Simulation summary

Q: What does r2SCAN+D3 give for amorphous As27Sb5Se35.4S32.6 (remark: a learned potential made the glass)?
A: The computed E_gap (excl. tail states) is 1.821 eV.